Computed values

1. CrS3 (Ama2): PBE+rVV10L volume of the conventional unit cell (Z = 4) 398.4 Å³
2. delta-WC: r2SCAN+SOC cell volume (Z = 1) 20.81 Å³, volume per atom 10.40 Å³
3. MgCdS2 (P-4m2): hybrid DFT (HSE06) unit cell volume 96.14 Å³, number of atoms in the cell 4, volume per atom 24.03 Å³
4. Co2IrCu2Al3 (Pmm2): PET-OMat-S (machine-learned potential) unit cell volume (8 atoms) 99.73 Å³
5. LaNiGe (I41md): DFT (r2SCAN) volume of the conventional unit cell (Z = 4) 253.5 Å³
6. PbBeF6 (P-1): DFT (r2SCAN) unit cell volume (16 atoms) 209.9 Å³
7. BaMg(CO3)2 (R-3c): DFT (r2SCAN) unit-cell volume (hexagonal axes, Z = 6) 732.6 Å³
8. Ag3VTe4 (P-43m): vdW-DF volume of the unit cell (Z = 1) 281.7 Å³, volume per atom 35.21 Å³
9. MgZrZn6 (Amm2): DFT (r2SCAN) volume of the conventional unit cell 255.5 Å³, number of formula units Z 2
10. Ag2Au2Al (C2/m): HISS conventional cell volume (10 atoms) 169.6 Å³
11. Ca2Pt2Zn (Immm): vdW-DF3-opt2 cell volume (Z = 2) 206.2 Å³, volume per atom 20.62 Å³
12. YMgPdGe2 (I-4m2): DFT (r2SCAN) volume of the conventional unit cell 188.3 Å³, number of atoms in the cell 10
13. Bi3InSe6 (R3m): r2SCAN+D3(BJ) cell volume (hexagonal axes) 842.6 Å³, number of atoms in the cell 30
14. BaCuP (I41md): vdW-DF2 cell volume V (Z = 4) 308.1 Å³
15. HfRuSe4 (P4/mmm): DFT (PBE) unit cell volume (Z = 1) 126.7 Å³
16. NpPt2Ge2 (I4/mmm): MACE-MPA-0 (machine-learned potential) (remark: not the ground state) unit cell volume (10 atoms) 185.7 Å³